First-principles data

Bi2MgO5 [P21/c] by DFT-r2SCAN -> bulk modulus B 72 GPa
ZrS₂ [#186], Cl_S defect, 2a site (0, 0, 0.12), most favorable growth conditions for the defect by r2SCAN+rVV10 with HSE06 band edges -> formation energy (EF = Eg/2) -0.34 eV
Ag3NbS4 [P-43m], interstitial Nb by DFT-HSE06 -> (+1/0) CTL above the VBM 1.77 eV, (+1/0) CTL below the CBM 0.78 eV
claudetite II (As2O3) [P21/c], electrons by HSE06 + SOC -> thermoelectric power at 300 K and a carrier density of 1e+18 cm⁻³ -564 μV K⁻¹, thermoelectric power at 300 K and a carrier density of 1e+19 cm⁻³ -368 μV K⁻¹, thermoelectric power at 300 K and a carrier density of 1e+20 cm⁻³ -184 μV K⁻¹, thermoelectric power at 300 K and a carrier density of 1e+21 cm⁻³ -67 μV K⁻¹
LiGaV₄O₈ [#82] by r2SCAN+U -> electron effective mass 13.00 m0
Ca₂Au₃In₅ [#36] by DFT-r2SCAN -> Ca 3d partial density of states at the Fermi level per eV per Ca atom 0.39, Au 5d partial density of states at the Fermi level per eV per Au atom 0.073, In 5s partial density of states at the Fermi level per eV per In atom 0.073, In 5p partial density of states at the Fermi level per eV per In atom 0.44
HfGa2 on 4H-SiC(0001) by r2SCAN with HSE06 band edges (remark: this method failed its lab check) -> electron injection barrier 0.97 eV, hole injection barrier 2.17 eV
Cs₄OBr₂ [#139] by vdW-DF3-opt1 -> electron effective mass 0.39 m0